We ran PBEsol on SrRh2Sn2 (Fmmm) and found that its theoretical band gap is 0.00 eV.
When Mg2LiCd3Cu2 (C222) is calculated with SevenNet-l3i5 (machine-learned potential), the lowest optical phonon at the zone centre (negative if imaginary) is 31.29 cm⁻¹.